Calculated properties

Ba2PdO3 (Immm), neutral Ba vacancy | r²SCAN+rVV10 | change of the net moment by a vacancy 0.00 μB